Calculated properties

Q: What does r²SCAN+rVV10 give for C10H8F2O2 [P-1, no. 2]?
A: The computed band gap is 4.8 eV.